Computed values

| formula | space group | functional | remark | result |
|---|---|---|---|---|
| Ca2Pd | I4/mmm | r²SCAN | - | total magnetic moment per formula unit 0.00 μB |
| CrTa18Nb4VS16 | Pm | r2SCAN+rVV10 | the magnetic order is undecided | total spin moment 0.91 μB/formula unit |